Calculated properties

crystal	space group	system	theory	workfunction [eV]
Pt5Rh6Ta(010)	Cmmm	slab thickness = 17.4 Å	LDA	5.32